Computed values

compound  symmetry  method  formation energy [eV/atom]
Cs7TaO6  Ibam  r2SCAN+rVV10  -1.9